Simulation summary

Within r2SCAN+U, the sodium manganese iron fluoride NaMnFeF6 (space group #102) is found to have a conventional cell volume of 229.7 Å³, a number of atoms in the cell of 18 and a volume per atom of 12.76 Å³.